| crystal | space group | method | unit cell volume (Z = 2) [Å³] |
|---|---|---|---|
| monoclinic Ba2NiC2Te | P2/c | r2SCAN+rVV10 | 334.6 |